Computed values

[rVV10] C24H16F4I2N2 (P-1): volume of the unit cell (48 atoms) = 538.4 Å³, volume per atom = 11.22 Å³
[PBE+U] FeMnCu2O4 (C2/c): unit cell volume = 344.6 Å³, number of atoms in the cell = 32
[PBE] ThTl2Cl6 (Fd-3m): volume of the conventional unit cell (72 atoms) = 6719 Å³
[r2SCAN] Fe2Ge3 (P-4c2): volume of the conventional unit cell (Z = 4) = 280.0 Å³
[r2SCAN] LiSi4C2N3 (C2221): unit cell volume (Z = 4) = 388.0 Å³
[r2SCAN] Ga2TaTi3N2 (P3m1): volume of the unit cell (8 atoms) = 104.8 Å³
[r2SCAN+rVV10] IrSF (C2/m): unit-cell volume (24 atoms) = 331.0 Å³
[r2SCAN+rVV10] gallium monosulfide (C2/m): unit-cell volume = 522.2 Å³, number of formula units Z = 12
[r2SCAN] Cs4SrHg3F12 (Im-3m): unit cell volume = 793.6 Å³, number of formula units Z = 2
[TM] PdPtSi2 (Fm-3m): volume of the unit cell = 221.7 Å³, number of formula units Z = 4
[PBE] TiAgCs2F6 (Fm-3m): conventional cell volume = 744.4 Å³, number of formula units Z = 4
[PET-OMat-S (machine-learned potential)] Ag2Sb2Se5S (Cm): unit-cell volume (20 atoms) = 559.2 Å³, volume per atom = 27.96 Å³
[r2SCAN+U] perovskite cupric selenite (Pnma): unit cell volume = 234.4 Å³, number of atoms in the cell = 20
[r2SCAN+U+rVV10] hedenbergite (FeCaSi2O6): cell volume V (Z = 4) = 446.8 Å³
[rigid-ion Morse (force field)] SnSr6O8 (Fm-3m): unit cell volume = 1053 Å³, number of formula units Z = 4
[r2SCAN] PtAsS (P2_13): volume of the conventional unit cell (12 atoms) = 214.6 Å³
[PBEsol] Ga2Mo2HfSc (Amm2): volume of the unit cell = 411.2 Å³, number of atoms in the cell = 24
[r2SCAN] ReWB2 (I4_1md): volume of the unit cell (Z = 4) = 162.7 Å³
[SCAN] tungsten tetrachloride oxide (I4): unit cell volume = 298.6 Å³, number of atoms in the cell = 12
[r2SCAN] neodymium oxyselenide (P-3m1): unit cell volume (Z = 1) = 97.85 Å³
[BEEF-vdW] antiperovskite SnLa3N: unit cell volume (5 atoms) = 134.7 Å³
[MACE-MPA-0 (machine-learned potential)] Ni3PtSi4 (R3): unit cell volume (hexagonal axes) = 290.4 Å³, number of formula units Z = 3, volume per atom = 12.10 Å³
[HSE06] Zr2N2Po (P6_3/mmc): conventional cell volume = 171.7 Å³, number of formula units Z = 2
[PBEsol] Ca4As2HBr (R-3m): unit-cell volume (hexagonal axes, Z = 3) = 588.7 Å³